Calculated properties

formula & symmetry & method & formation energy [eV/atom] \\
\hline
Th3InN & Pm-3m & r2SCAN meta-GGA & -0.84 \\
tetragonal Mn$_{2}$RuO$_{4}$ & P4$_{1}$ & r2SCAN meta-GGA & -1.65 \\
orthorhombic Sr$_{2}$LaAlO$_{5}$ & Ima2 & r2SCAN meta-GGA & -3.32 \\
rhombohedral GeAsSe & R-3m & r²SCAN+rVV10 & -0.15 \\